First-principles data

In1 Mg1 Sn1 Y1 [Pmmm, orthorhombic] was studied in DFT (r2SCAN), where its Y 4d partial density of states at the Fermi level per eV per Y atom equals 0.65, its In 5s partial density of states at the Fermi level per eV per In atom equals 0.092, its In 5p partial density of states at the Fermi level per eV per In atom equals 0.35, its Sn 5s partial density of states at the Fermi level per eV per Sn atom equals 0.078 and its Sn 5p partial density of states at the Fermi level per eV per Sn atom equals 0.29.

Within DFT (r2SCAN), P1 Pd2 Pt2 [Ccc2, orthorhombic] is found to have a Pd 4d partial density of states at the Fermi level per eV per Pd atom of 0.43, a Pt 5d partial density of states at the Fermi level per eV per Pt atom of 0.53 and a P 3p partial density of states at the Fermi level per eV per P atom of 0.38.

Within DFT (r2SCAN), As2 Cu1 La1 Na1 Ni1 [P-6m2, hexagonal] is found to have an average volume per atom of 20.3 Å^3/atom.

Mn2As (dimanganese arsenide) [P4/nmm, tetragonal] (+3% uniaxial deformation along [100]) was studied in DFT (PBEsol) (remark: without LO-TO splitting), where its highest Γ-point phonon frequency equals 332 1/cm.

O6 Sn1 V2 [C2/m, monoclinic] was studied in Boltzmann equation in the hybrid HSE06, where its off-diagonal share of the phonon thermal conductivity at 300 K calculated with HSE06 equals 3.26 % and its mean relative phonon linewidth at 300 K (HSE06) equals 2.2 %.

Within B3LYP, SrIn2As2 [P63/mmc] is found to have a formation energy of -0.78 eV/atom.

Within DFT (r2SCAN), O8 Sn1 Sr1 V2 [P-3m1, trigonal] is found to have a bulk modulus B of 79 GPa.

Cl2 I4 Pu1 Rb2 [C2/m, monoclinic] was studied in r²SCAN+U, where its occupied I 5p band centre relative to the VBM equals -1.10 eV, its 3p orbital population per Cl atom (occupied states) equals 5.4 and its occupied Cl 3p band centre relative to the VBM equals -2.28 eV.

Al4 Co1 Pt2 [R-3m, rhombohedral] was studied in DFT (r2SCAN), where its average volume per atom equals 14.6 Å^3/atom.

Within r²SCAN+rVV10, Ir1 Te8 V3 [C2/m, monoclinic] is found to have a net magnetization of 0.00 μB per atom.

CaMgPtSn [Amm2] was studied in DFT (r2SCAN), where its DOS at the Fermi level (SOC included) equals 0.34 per eV per atom.

Within DFT (PBEsol), C1 Fe1 Y2 [Immm, orthorhombic] (AFM stacking of FM (110) layers) is found to have an average volume per atom of 20.3 Å^3/atom.